We ran r2SCAN meta-GGA on ScHf3N4 in Pm-3m, no. 221 and found that its total spin moment is 0.00 μB/formula unit.
We ran r2SCAN+rVV10 on 1T-palladium diselenide and found that its total spin moment is 0.00 μB/formula unit.
We ran HLE17 on TlCrBF6 in P1, no. 1 (remark: another spin order may be lower) and found that its total spin moment is 4.00 μB/formula unit.
We ran MS-B86bl on Pb2CoPO6 in Fm-3m, no. 225 (remark: another spin order may be lower) and found that its total spin moment is 3.99 μB/formula unit.